Task: estimate the PBE0 with 20% exact exchange result for Cs3P7 (cesium phosphide) in P41, tetragonal (share: 20).
Answer: band gap by PBE0 with 20% exact exchange 3.51 eV